Calculated properties

| Compound | Symmetry | Theory | Remark | Result |
|---|---|---|---|---|
| orthorhombic Ta₂CuAl | Pmmm, No. 47 | PET-MAD-S 1.6 (machine-learned potential) | - | unit cell volume (4 atoms) 62.15 Å³ |
| rhombohedral Sc₂InYN₄ | R-3m, No. 166 | PBEsol | - | unit cell volume (hexagonal axes) 294.2 Å³; number of formula units Z 3 |
| tetragonal MgVNi₂ | P4/mmm, No. 123 | r2SCAN | - | unit cell volume 53.24 Å³; number of atoms in the cell 4; volume per atom 13.31 Å³ |
| VRuNi2Si5 | Imm2 | SevenNet-l3i5 (machine-learned potential) | - | unit cell volume 253.0 Å³; number of formula units Z 2 |
| orthorhombic RuRhNiCu | Cmm2, No. 35 | r2SCAN | - | unit cell volume 101.6 Å³; number of atoms in the cell 8 |
| orthorhombic LiTi₂Si₂ | Immm, No. 71 | PBE | - | unit cell volume 147.7 Å³; number of formula units Z 2 |
| monoclinic RbAs₂F₇ | C2/m, No. 12 | r2SCAN | - | unit cell volume 340.6 Å³; number of atoms in the cell 20 |
| trigonal Na₃HCl₂ | P-3m1, No. 164 | HSEsol | - | unit cell volume (Z = 1) 116.5 Å³ |
| Mg2HgZnS4 | I-42m | r2SCAN+rVV10 | - | unit cell volume 357.3 Å³; number of formula units Z 2; volume per atom 22.33 Å³ |
| triclinic ScInSnSiO₇ | P1, No. 1 | LDA | - | unit cell volume 138.8 Å³; number of atoms in the cell 11; volume per atom 12.62 Å³ |
| trigonal Hf₂Mo₂N | P3, No. 143 | r2SCAN | - | unit cell volume 931.8 Å³; number of formula units Z 12 |
| orthorhombic Fe₂CoMn | Imm2, No. 44 | PBE | doubtful | unit cell volume (8 atoms) 82.49 Å³ |
| cubic Cs₂KAsF₆ | Fm-3m, No. 225 | vdW-DF3-opt1 | - | unit cell volume (40 atoms) 767.5 Å³ |
| rhombohedral Ni₁₈O₁₇(OH)₂ | R-3m, No. 166 | r2SCAN+U+rVV10 | - | unit cell volume (hexagonal axes, Z = 3) 1035 Å³ |
| double perovskite Sr₂AlNbO₆ | - | r2SCAN0 | - | unit cell volume (40 atoms) 463.6 Å³ |
| ZnCd4S2Se3 | Imm2 | r2SCAN | - | unit cell volume 522.4 Å³; number of atoms in the cell 20; volume per atom 26.12 Å³ |
| In3BP4 | Amm2 | PET-OMat-S (machine-learned potential) | - | unit cell volume 356.7 Å³; number of atoms in the cell 16 |
| cubic Mg₄HfGeO₈ | F-43m, No. 216 | revTPSS | - | unit cell volume (56 atoms) 606.8 Å³ |
| hexagonal Mn₃Sn | P6₃/mmc, No. 194 | PET-OMat-S (machine-learned potential) | - | unit cell volume (Z = 2) 104.8 Å³ |
| LaF3 | Pm-3n | r2SCAN | - | unit cell volume (Z = 2) 99.28 Å³ |
| monoclinic Cd₂P₂Se₆ | C2/c, No. 15 | r2SCAN+rVV10 | - | unit cell volume (160 atoms) 4170 Å³; volume per atom 26.06 Å³ |
| TiTaO4 | Cmmm | PBEsol | - | unit cell volume 133.5 Å³; number of formula units Z 2 |
| Sr3Al2SnGe | Imm2 | r2SCAN | - | unit cell volume (14 atoms) 421.9 Å³ |
| rhombohedral NaScTiPbO₆ | R3, No. 146 | LDA | - | unit cell volume (hexagonal axes, 30 atoms) 345.5 Å³ |